Simulation summary

Pd3Sn/diamond (100) by r2SCAN meta-GGA -> interface energy 4.85 J/m2